Computed values

When Cu2GeO3 (space group #9) is calculated with HSE06, the net magnetic moment is 0.00 μB/formula unit.
We ran ωB97X on GdAgS2 (space group #166) (remark: other calculations of this phase find no net moment) and found that its total magnetic moment is 7.0 μB/formula unit.
When Li3CuO3 (space group #136) is calculated with r2SCAN+rVV10, the net magnetic moment is 0.00 μB per formula unit.
When GdGaGe (space group #187) is calculated with PBEsol (remark: other calculations of this phase find no net moment), the net moment per formula unit is 7.09 μB.
We ran r2SCAN on Mn2Fe3Al4 (space group #164) and found that its net magnetic moment is 13.45 μB/formula unit.
When Li2HgSiTe4 (space group #121) is calculated with r2SCAN+rVV10, the net magnetic moment is 0.00 μB per formula unit.
We ran HSE06+D3 on Ge2As2Te5 (space group P-3m1) and found that its total spin moment is 0.00 μB per formula unit.
When CuCrTe2 (space group #164) is calculated with HSE03 (remark: other calculations of this phase find no net moment), the magnetic moment is 3.09 μB per formula unit.
When Cs3NiO4 (space group I-42m) is calculated with r2SCAN, the magnetic moment per formula unit is 3.00 μB.
We ran revPBE on Fe2SeTe (space group #187) (remark: another spin order may be lower) and found that its total magnetic moment is 4.80 μB/formula unit.
When InBr2 (space group #52) is calculated with r2SCANh, the total magnetic moment is 0.00 μB per formula unit.
We ran r2SCAN on Mn2FePdNi2 (space group P4mm) (remark: another spin order may be lower) and found that its total spin moment is 12.89 μB per formula unit.